First-principles data

* Ce3FeAlS7 (space group P63), at 300 K: r²SCAN percentage ratio of third-order to harmonic forces under classical thermal sampling 19, 4ph percentage of the scattering rate of heat-carrying modes 7, Wigner coherence term as a percentage of total κL 34